DFT results

[DFT-PBEsol] cubic BaF2 (Fm-3m, no. 225): volume of the unit cell = 231.2 Å³, number of atoms in the cell = 12, volume per atom = 19.27 Å³
[SevenNet-l3i5 (machine-learned potential)] orthorhombic ordered BaFe2S1.5Se1.5 (Amm2, no. 38): conventional cell volume = 516.4 Å³, number of atoms in the cell = 24, volume per atom = 21.51 Å³